Computed values

formula & space group & theory & energy of the first 4f→5d absorption band of Ce³⁺ [eV] & 5d-to-4f radiative transition energy of trivalent cerium [eV] \\
\hline
LaMgSiO4F & C2/c & r²SCAN+U ΔSCF, scaled to measurement & 4.13 & 3.76 \\